- Rb<sub>4</sub>SSe (R-3m): EV93 (remark: doubtful) hole effective mass (harmonic mean over directions) 3.054 m0
- Mg<sub>3</sub>CaP<sub>2</sub>N<sub>6</sub> (P1): LDA hole effective mass (harmonic mean over directions) 1.267 m0
- monoclinic K3RbAu2P2 (Pm): r2SCAN (remark: doubtful) hole effective mass (harmonic mean over directions) 1.663 m0
- TaScO<sub>4</sub> (P2<sub>1</sub>/c): r2SCAN hole effective mass (harmonic mean over directions) 2.522 m0